Computed values

Within r2SCAN, hexagonal Cu7P12S9Br7 (P63mc) is found to have a mean Bader basin volume (Cu) of 14.6 Å³, a mean Bader basin volume (P) of 17.5 Å³, a mean Bader basin volume (S) of 28.2 Å³ and a mean Bader basin volume (Br) of 33.1 Å³.
Rh2ZnIn (Fm-3m) was studied in r2SCAN, where its mean Bader basin volume (Rh) equals 17.2 Å³, its mean Bader basin volume (Zn) equals 11.3 Å³ and its mean Bader basin volume (In) equals 14.0 Å³.
Within r2SCAN, La6Ir3Pt (P21/m) is found to have a mean Bader basin volume (La) of 25.4 Å³, a mean Bader basin volume (Ir) of 34.7 Å³ and a mean Bader basin volume (Pt) of 35.7 Å³.
Within r2SCAN+rVV10, monoclinic CuAu2Br6 (P21/c) is found to have a mean Bader basin volume (Cu) of 12.7 Å³, a mean Bader basin volume (Au) of 22.7 Å³ and a mean Bader basin volume (Br) of 30.7 Å³.
trigonal LiBF4 (P3121) was studied in r2SCAN, where its mean Bader basin volume (Li) equals 3.1 Å³, its mean Bader basin volume (B) equals 1.0 Å³ and its mean Bader basin volume (F) equals 16.8 Å³.
Cu2UO2(PO4)2 (C2/m) was studied in r2SCAN+U, where its mean Bader basin volume (Cu) equals 10.0 Å³, its mean Bader basin volume (U) equals 14.9 Å³, its mean Bader basin volume (P) equals 2.8 Å³ and its mean Bader basin volume (O) equals 15.3 Å³.
Li3Ag5F8 (R-3m) was studied in r2SCAN, where its mean Bader basin volume (Li) equals 3.1 Å³, its mean Bader basin volume (Ag) equals 17.0 Å³ and its mean Bader basin volume (F) equals 12.8 Å³.
Within r2SCAN, trigonal BiGaTeO6 (P312) is found to have a mean Bader basin volume (Bi) of 17.9 Å³, a mean Bader basin volume (Ga) of 7.0 Å³, a mean Bader basin volume (Te) of 8.5 Å³ and a mean Bader basin volume (O) of 13.7 Å³.
Within r2SCAN, orthorhombic Ba2AgAu (Amm2) is found to have a mean Bader basin volume (Ba) of 32.0 Å³, a mean Bader basin volume (Ag) of 36.2 Å³ and a mean Bader basin volume (Au) of 39.4 Å³.
Rb3Ce2NpS6 (C2/m) was studied in r2SCAN+rVV10, where its mean Bader basin volume (Rb) equals 28.1 Å³, its mean Bader basin volume (Ce) equals 20.8 Å³, its mean Bader basin volume (Np) equals 21.6 Å³ and its mean Bader basin volume (S) equals 34.0 Å³.
monoclinic C6H6N2S (P21/c) was studied in r2SCAN+rVV10, where its mean Bader basin volume (C) equals 10.1 Å³, its mean Bader basin volume (H) equals 5.2 Å³, its mean Bader basin volume (N) equals 15.5 Å³ and its mean Bader basin volume (S) equals 30.9 Å³.
Pd9Zn2Sb (P4/mmm) was studied in r2SCAN, where its mean Bader basin volume (Pd) equals 15.8 Å³, its mean Bader basin volume (Zn) equals 11.3 Å³ and its mean Bader basin volume (Sb) equals 16.6 Å³.
orthorhombic ordered YIn0.5Al0.5 (Amm2) was studied in r2SCAN, where its mean Bader basin volume (Y) equals 19.0 Å³, its mean Bader basin volume (In) equals 38.5 Å³ and its mean Bader basin volume (Al) equals 31.2 Å³.
Ca2Cu3AuGa4 (P-4m2) was studied in r2SCAN, where its mean Bader basin volume (Ca) equals 13.9 Å³, its mean Bader basin volume (Cu) equals 17.8 Å³, its mean Bader basin volume (Au) equals 25.0 Å³ and its mean Bader basin volume (Ga) equals 18.6 Å³.
Within r2SCAN+rVV10, trigonal CsAgIn2I8 (P-3) is found to have a mean Bader basin volume (Cs) of 44.0 Å³, a mean Bader basin volume (Ag) of 20.7 Å³, a mean Bader basin volume (In) of 21.9 Å³ and a mean Bader basin volume (I) of 49.1 Å³.
Within r2SCAN, ZrRh3Ge2 (P63/mmc) is found to have a mean Bader basin volume (Zr) of 13.1 Å³, a mean Bader basin volume (Rh) of 16.9 Å³ and a mean Bader basin volume (Ge) of 14.0 Å³.
triclinic PdSeBr2 (P-1) was studied in r2SCAN+rVV10, where its mean Bader basin volume (Pd) equals 17.8 Å³, its mean Bader basin volume (Se) equals 21.8 Å³ and its mean Bader basin volume (Br) equals 31.0 Å³.
monoclinic C12H15N3S2 (Cc) was studied in r2SCAN+rVV10, where its mean Bader basin volume (C) equals 8.9 Å³, its mean Bader basin volume (H) equals 6.9 Å³, its mean Bader basin volume (N) equals 14.4 Å³ and its mean Bader basin volume (S) equals 24.8 Å³.
Within r2SCAN, MgRh6SiP3 (P-6m2) is found to have a mean Bader basin volume (Mg) of 5.8 Å³, a mean Bader basin volume (Rh) of 15.5 Å³, a mean Bader basin volume (Si) of 9.6 Å³ and a mean Bader basin volume (P) of 14.3 Å³.
Within r2SCAN, V2WB6 (P6/mmm) is found to have a mean Bader basin volume (V) of 8.1 Å³, a mean Bader basin volume (W) of 11.6 Å³ and a mean Bader basin volume (B) of 7.5 Å³.
Within r2SCAN, Ca7Al10 (R-3m) is found to have a mean Bader basin volume (Ca) of 16.5 Å³ and a mean Bader basin volume (Al) of 29.9 Å³.
Within r2SCAN+rVV10, rhombohedral K2NaInI6 (R3) is found to have a mean Bader basin volume (K) of 24.2 Å³, a mean Bader basin volume (Na) of 10.0 Å³, a mean Bader basin volume (In) of 17.6 Å³ and a mean Bader basin volume (I) of 54.0 Å³.
tetragonal Yb2Au2Pb (P4/mbm) was studied in r2SCAN, where its mean Bader basin volume (Yb) equals 16.5 Å³, its mean Bader basin volume (Au) equals 27.8 Å³ and its mean Bader basin volume (Pb) equals 32.0 Å³.
TlCu2BrCl2 (P21/m) was studied in r2SCAN+rVV10, where its mean Bader basin volume (Tl) equals 30.3 Å³, its mean Bader basin volume (Cu) equals 12.9 Å³, its mean Bader basin volume (Br) equals 30.0 Å³ and its mean Bader basin volume (Cl) equals 26.4 Å³.
orthorhombic Nb4ZnC2 (Cmcm) was studied in r2SCAN, where its mean Bader basin volume (Nb) equals 14.0 Å³, its mean Bader basin volume (Zn) equals 17.5 Å³ and its mean Bader basin volume (C) equals 11.9 Å³.
orthorhombic MoPt2Cu (Pmmm) was studied in r2SCAN, where its mean Bader basin volume (Mo) equals 12.7 Å³, its mean Bader basin volume (Pt) equals 17.0 Å³ and its mean Bader basin volume (Cu) equals 10.7 Å³.
Within r2SCAN, monoclinic Sr4GdBiO8 (P2/m) is found to have a mean Bader basin volume (Sr) of 17.0 Å³, a mean Bader basin volume (Gd) of 14.6 Å³, a mean Bader basin volume (Bi) of 14.1 Å³ and a mean Bader basin volume (O) of 15.9 Å³.
LaFeRuP2 (I-4m2) was studied in r2SCAN, where its mean Bader basin volume (La) equals 21.4 Å³, its mean Bader basin volume (Fe) equals 11.4 Å³, its mean Bader basin volume (Ru) equals 16.1 Å³ and its mean Bader basin volume (P) equals 18.0 Å³.
Within r2SCAN+U+rVV10, tetragonal AgMnI4 (I-4) is found to have a mean Bader basin volume (Ag) of 23.9 Å³, a mean Bader basin volume (Mn) of 15.8 Å³ and a mean Bader basin volume (I) of 44.8 Å³.
Within r2SCAN, tetragonal Ru2PdAl3 (P4/mmm) is found to have a mean Bader basin volume (Ru) of 22.3 Å³, a mean Bader basin volume (Pd) of 20.6 Å³ and a mean Bader basin volume (Al) of 5.3 Å³.
C22H36CdN6O10S4 (P-1) was studied in r2SCAN+rVV10, where its mean Bader basin volume (N) equals 9.1 Å³, its mean Bader basin volume (H) equals 6.0 Å³, its mean Bader basin volume (Cd) equals 16.1 Å³, its mean Bader basin volume (C) equals 7.8 Å³, its mean Bader basin volume (O) equals 14.9 Å³ and its mean Bader basin volume (S) equals 27.5 Å³.
Within r2SCAN, orthorhombic Zn4Ga3 (Immm) is found to have a mean Bader basin volume (Zn) of 14.7 Å³ and a mean Bader basin volume (Ga) of 16.8 Å³.